First-principles data

- Y2InVO7 (space group Cm): DFT-PBEsol unit cell volume 337.0 Å³, number of formula units Z 2
- PdPtF6 (space group R-3): rev-vdW-DF2 unit cell volume (hexagonal axes, 24 atoms) 315.3 Å³, volume per atom 13.14 Å³
- Fr2CsBiH2F4 (space group I4/mmm): r2SCANh unit cell volume (20 atoms) 515.5 Å³
- TlSiS3 (space group P-31m): PET-OMAD-S+D3(BJ) (machine-learned potential) unit cell volume 207.7 Å³, number of formula units Z 2